{"formula": "ReB3", "sg": "R-3m", "xc": "LAK", "cell volume (hexagonal axes, 24 atoms) [Å³]": 220.9}
{"formula": "lithium silicofluoride (Li2SiF6)", "sg": "P-31m, trigonal", "xc": "optB86b-vdW", "cell volume [Å³]": 83.14, "number of atoms in the cell": 9, "volume per atom [Å³]": 9.238}
{"formula": "Ga1 Ir2 Si1 Sr2", "sg": "P4mm, tetragonal", "xc": "PET-OMAD-S (machine-learned potential)", "cell volume (6 atoms) [Å³]": 136.2}
{"formula": "Hf2 La1 O6 Rb1", "sg": "P4/nbm, tetragonal", "xc": "r²SCAN", "cell volume (20 atoms) [Å³]": 278.8}
{"formula": "Al1 Ga1 K2 Se4", "sg": "I-42m, tetragonal", "xc": "HSE06", "cell volume [Å³]": 427.5, "number of formula units Z": 2}
{"formula": "Bi1 Cs2 F6 Rb1", "sg": "Fm-3m, cubic", "xc": "SOGGA", "cell volume (Z = 4) [Å³]": 932.9}
{"formula": "Se4 Ta1 Zr1", "sg": "C2/m, monoclinic", "xc": "rev-vdW-DF2", "cell volume [Å³]": 279.2, "number of formula units Z": 2}
{"formula": "Co4 In1 S8", "sg": "F-43m, cubic", "xc": "r²SCAN", "cell volume [Å³]": 916.8, "number of formula units Z": 4, "volume per atom [Å³]": 17.63}
{"formula": "Ge1 Li1 P1", "sg": "R3m, rhombohedral", "xc": "rev-vdW-DF2", "cell volume (hexagonal axes) [Å³]": 169.5, "number of atoms in the cell": 9}
{"formula": "In3Li5O4", "sg": "C2/m", "xc": "MACE-MPA-0 (machine-learned potential)", "remark": "doubtful: it relaxed to a cell whose proportions differ from the given one's by over 8%", "cell volume (24 atoms) [Å³]": 362.3}
{"formula": "Ag2 Au1 Bi2", "sg": "Cmce, orthorhombic", "xc": "PBEsol", "cell volume (Z = 4) [Å³]": 450.5, "volume per atom [Å³]": 22.52}
{"formula": "Ge1 Li5 Si1", "sg": "R3m, rhombohedral", "xc": "r²SCAN", "cell volume (hexagonal axes) [Å³]": 304.3, "number of formula units Z": 3}
{"formula": "Sc2AlInO6", "sg": "P21/c", "xc": "HSE06", "cell volume [Å³]": 210.6, "number of formula units Z": 2, "volume per atom [Å³]": 10.53}
{"formula": "Co1 Ga2", "sg": "Cmcm, orthorhombic", "xc": "PET-OMat-S (machine-learned potential)", "cell volume (Z = 12) [Å³]": 504.7, "volume per atom [Å³]": 14.02}
{"formula": "hcp nickel", "sg": "P63/mmc, hexagonal", "xc": "MACE-MPA-0 (machine-learned potential)", "cell volume (2 atoms) [Å³]": 21.79}
{"formula": "Ti3Mn3InSb", "sg": "Amm2", "xc": "PBEsol", "remark": "doubtful", "cell volume (16 atoms) [Å³]": 246.2}